Computed values

CuScTiS4 (Imma) by r2SCAN -> centroid of the occupied S 3p PDOS (EF = 0) -3.42 eV
BiLa4AsTe2 (P2/m) by r2SCAN+rVV10 -> centroid of the occupied Te 5s PDOS (EF = 0) -12.00 eV, per-atom electron population of the occupied Te(5p) states 4.4, centroid of the occupied Te 5p PDOS (EF = 0) -3.76 eV